At the r2SCAN+SOC level, Li₂MgGeSeS₃ [P1] shows an energy of mixing from Li2MgGeS4 and Li2MgGeSe4 in the I-4 structure of 3.158 meV/atom.